## Na3LaAc2S6 [C2/m]
r2SCAN+rVV10 results
S 3p orbital occupancy per atom: 4.8
occupied S 3p band center relative to the valence band maximum: -1.03 eV

## TlTaV2O8 [Pnma]
r2SCAN meta-GGA results
V 3d orbital occupancy per atom: 2.9
occupied V 3d band center relative to the valence band maximum: -3.03 eV
O 2p orbital occupancy per atom: 4.8
occupied O 2p band center relative to the valence band maximum: -2.12 eV